Simulation summary

formula	symmetry	system	functional	remark	result
Zn2PtAg	P4/mmm	-	optB88-vdW	doubtful	average band velocity magnitude at E_F 9.252 10⁵ m/s
K2CeUN4	P2/m, no. 10	-	DFT-r2SCAN	-	shortest U–N bond length 2.11 Å; shortest Ce–N bond length 2.36 Å; shortest K–N bond length 2.88 Å
BaLuB2O6	R-3, no. 148	-	SevenNet-0 (machine-learned potential)	-	V/N 14.3 Å^3/atom
ScTiNi	Pnma	-	DFT-HSE06	-	calculated band gap E_g 0.00 eV
Ca2ScNbO6	P21/c	-	Boltzmann equation in r2SCAN	-	wave-like tunneling fraction of the lattice thermal conductivity at 300 K from the Boltzmann transport equation with r2SCAN 14.44 %; ratio of κ_L in the most conductive direction to that in the least conductive at 300 K (Boltzmann transport, r²SCAN) 1.11; lowest directional κ_L at 300 K (r2SCAN) 4.73 W/mK; mean ratio of phonon line width to phonon frequency at 300 K (DFT-BTE, r2SCAN) 2.38 %; directionally averaged lattice thermal conductivity κ_L at 300 K from the r2SCAN phonon BTE 4.99 W/mK
BaCa4Cu2N4	P4/ncc, no. 130	-	DFT-r2SCAN	-	calculated direct band gap 0.47 eV
antimony(III) sulfide (Sb2S3)	C2/m, no. 12	F_S, 4i site at (0.43, 0, 0.15), under the growth conditions most favorable for the defect	r2SCAN+rVV10 with HSE06 band edges	further charges may be stable	formation energy for E_F in the middle of the band gap 0.39 eV
Y3AuZn3	Imm2	-	DFT-r2SCAN	-	total spin magnetic moment with spin-orbit coupling 0.75 μB per formula unit
Ta6FeAl	Pm-3, no. 200	-	DFT-r2SCAN	-	plasma energy 3.12 eV; root-mean-square Fermi velocity 2.90 ×10⁵ m/s; ρλ 15.7 ×10⁻¹⁶ Ω m²
La3MoN5	I4/mcm, no. 140	mobile holes (h⁺)	HSE06 + spin-orbit coupling	-	highest power factor normalised by the relaxation time at 300 K 29 ×10¹⁰ W/(m K² s); highest power factor normalised by the relaxation time at 600 K 67 ×10¹⁰ W/(m K² s); highest power factor normalised by the relaxation time at 900 K 93 ×10¹⁰ W/(m K² s)
BaNiIrO6	P312, no. 149	-	r2SCAN+U	-	highest phonon frequency ω_max 717 cm-1; arithmetic mean of the phonon frequencies 372 cm-1; equivalent Debye temperature for the first phonon frequency moment 713 K; width of the widest forbidden frequency range between phonon bands 137 cm-1; zero-point vibrational energy 69.2 meV/atom; constant-volume specific heat capacity at 298 K 0.345 J g⁻¹ K⁻¹
Sn3(P2O7)2	P-1, no. 2	-	r2SCAN+rVV10	-	B 43.9 GPa